DFT results

Ba2SrMgTa2O9 (P63/mmc) | r2SCAN+U, scaled to measurement | Mn²⁺ emission energy (r2SCAN+U): 1.64 eV
CdBeSe2 (I-42d) | r2SCAN+U, scaled to measurement | Mn²⁺ emission energy (r2SCAN+U): 2.07 eV